Calculations on TiTa (Cmmm) with GGA-PBE yield a volume of the conventional unit cell of 70.67 Å³ and a number of formula units Z of 2.
With r²SCAN, we obtain for Nb₅Al₂C₃ (R3̄m) a unit cell volume (hexagonal axes, 30 atoms) of 416.4 Å³.
Calculations on Ag₂In₂Sb (P3̄m1) with BEEF-vdW (remark: doubtful: it relaxed to a cell whose proportions differ from the given one's by over 8%) yield a conventional cell volume of 132.1 Å³ and a number of atoms in the cell of 5.
With r2SCAN+D3(BJ), we obtain for Al₅As₄Bi (I4̄) a unit cell volume (Z = 2) of 483.5 Å³.
Calculations on Sc₄FeAl₃ (Im3̄m) with r²SCAN yield a cell volume (Z = 2) of 299.0 Å³.
With rev-vdW-DF2, we obtain for AuTlI₄ (P2₁/c) a volume of the conventional unit cell (12 atoms) of 483.8 Å³ and a volume per atom of 40.31 Å³.
With MACE-MPA-0+D3(BJ) (machine-learned potential), we obtain for Pb3Mg2S4Se (R3m) a cell volume (hexagonal axes) of 687.3 Å³ and a number of atoms in the cell of 30.
With r2SCAN+rVV10, we obtain for Pt₃Te₂ (R32) a cell volume V (hexagonal axes) of 313.9 Å³ and a number of formula units Z of 3.
With r²SCAN, we obtain for Mg₂Sc₆N (Fm3̄m) a unit-cell volume of 764.4 Å³, a number of formula units Z of 4 and a volume per atom of 21.23 Å³.
Calculations on B₄P₂AsSb (P3m1) with GGA-PBEsol yield a unit cell volume of 108.8 Å³ and a number of atoms in the cell of 8.
With r²SCAN, we obtain for ZnAl₂S₄ (P4̄2m) a conventional cell volume (7 atoms) of 144.0 Å³.
With r²SCAN, we obtain for Hg₅SnSe₅Te (Pmm2) a cell volume of 383.5 Å³ and a number of formula units Z of 1.